DFT results

[DFT-PBEsol] CdY3C [Pm-3m]: cell volume V (5 atoms) = 115.5 Å³
[DFT-r2SCAN] Zn3BaGeN4 [No. 8]: volume of the conventional unit cell = 236.7 Å³, number of atoms in the cell = 18
[r²SCAN+rVV10] PdB12S11O54 [No. 1]: unit cell volume = 819.8 Å³, number of atoms in the cell = 78, volume per atom = 10.51 Å³
[DFT-HSE06] NbMg2N3 [No. 14]: unit cell volume = 500.6 Å³, number of formula units Z = 8
[DFT-PBE] sodium tetrathiotantalate [No. 114]: conventional cell volume = 381.1 Å³, number of atoms in the cell = 16
[DFT-PBE] Zr3ScInGa [P3m1]: conventional cell volume (Z = 1) = 128.4 Å³
[r²SCAN+rVV10] Pt2LaSrSb2 [No. 164]: volume of the conventional unit cell = 156.3 Å³, number of formula units Z = 1
[PET-MAD-S 1.6 (machine-learned potential)] AlZnLi2 [No. 225]: volume of the conventional unit cell = 234.7 Å³, number of atoms in the cell = 16
[r²SCAN+rVV10] CO2Cl2 [No. 12]: volume of the conventional unit cell (Z = 2) = 194.1 Å³
[r²SCAN+D3(BJ)-ATM] Al3Pt2 [No. 164]: conventional cell volume (Z = 1) = 79.03 Å³
[r²SCAN+rVV10] YV6Sn6 [P6/mmm]: unit cell volume (Z = 1) = 237.1 Å³
[r²SCAN+rVV10] cesium tetraiodomercurate(II) [No. 11]: cell volume V (14 atoms) = 660.4 Å³